Simulation summary

When Sc2Ir5AlSi2 (scandium iridium aluminum silicide) [P4/mbm, No. 127] is calculated with DFT (r2SCAN), the energy above the convex hull is 45 meV/atom, the atomisation energy per atom is 6.67 eV atom⁻¹, the DOS(E_F) is 0.28 per eV per atom, the bare Sommerfeld coefficient is 6.5 mJ/(mol K²), the crystallographic density D_x is 12.5 g/cm3 and the SOC-corrected formation energy is -0.986 eV atom⁻¹.